Computed values

Cs-Na-Au compound CsNa$_{6}$Au$_{2}$ [No. 166]
functional: r2SCAN+rVV10
net magnetic moment μ: 0.00 μB per atom